compound & space group & method & result \\
\hline
orthorhombic MgScAlS$_{4}$ & #74 & DFT-r2SCAN & EFG tensor eigenvalue V$_{zz}$ for Mg 0.54 ×10²¹ V/m²; EFG asymmetry parameter η at the Mg site 0.39; size of the Mg NMR quadrupolar coupling C$_{Q}$ 2.58 MHz; highest Mg NQR frequency 0.754 MHz; EFG tensor eigenvalue V$_{zz}$ for Sc 1.48 ×10²¹ V/m²; EFG asymmetry parameter η at the Sc site 0.55 \\
Sc2MgMnC & P4/mmm & DFT-r2SCAN & EFG tensor eigenvalue V$_{zz}$ for C -0.34 ×10²¹ V/m²; EFG asymmetry parameter η at the C site 0.00 \\
cubic MoMn$_{4}$Ru & #216 & DFT-r2SCAN & EFG tensor eigenvalue V$_{zz}$ for Mo -3.24 ×10²¹ V/m²; EFG asymmetry parameter η at the Mo site 0.08; size of the Mo NMR quadrupolar coupling C$_{Q}$ 1.73 MHz; highest Mo NQR frequency 0.517 MHz; EFG tensor eigenvalue V$_{zz}$ for Mn 0.95 ×10²¹ V/m²; EFG asymmetry parameter η at the Mn site 0.94 \\
orthorhombic La$_{2}$PdZn$_{3}$ & #25 & DFT-r2SCAN & EFG tensor eigenvalue V$_{zz}$ for Pd 14.0 ×10²¹ V/m²; EFG asymmetry parameter η at the Pd site 0.23; size of the Pd NMR quadrupolar coupling C$_{Q}$ 224 MHz; highest Pd NQR frequency 66.4 MHz \\
T2-phase Nb$_{5}$GeB$_{2}$ & - & DFT-r2SCAN & EFG tensor eigenvalue V$_{zz}$ for Ge 3.35 ×10²¹ V/m²; EFG asymmetry parameter η at the Ge site 0.00; size of the Ge NMR quadrupolar coupling C$_{Q}$ 15.9 MHz; highest Ge NQR frequency 2.64 MHz; EFG tensor eigenvalue V$_{zz}$ for B 0.66 ×10²¹ V/m²; EFG asymmetry parameter η at the B site 0.20 \\
Tl2TeBr2Cl4 & I4/m & r2SCAN+rVV10 & EFG tensor eigenvalue V$_{zz}$ for Tl -1.46 ×10²¹ V/m²; EFG asymmetry parameter η at the Tl site 0.00; EFG tensor eigenvalue V$_{zz}$ for Te -7.02 ×10²¹ V/m²; EFG asymmetry parameter η at the Te site 0.00; EFG tensor eigenvalue V$_{zz}$ for Br 31.1 ×10²¹ V/m²; EFG asymmetry parameter η at the Br site 0.00 \\
Y4Se3S2 & C2/m & r2SCAN+rVV10 & EFG tensor eigenvalue V$_{zz}$ for S 0.34 ×10²¹ V/m²; EFG asymmetry parameter η at the S site 0.72; size of the S NMR quadrupolar coupling C$_{Q}$ 0.577 MHz; highest S NQR frequency 0.312 MHz \\
hexagonal K$_{6}$CdTe$_{4}$ & #186 & r2SCAN+rVV10 & EFG tensor eigenvalue V$_{zz}$ for Cd 0.44 ×10²¹ V/m²; EFG asymmetry parameter η at the Cd site 0.00 \\